With DFT (PBEsol), we obtain for CsBa2TlI6 (No. 146) a volume of the unit cell (hexagonal axes) of 1572 Å³ and a number of formula units Z of 3.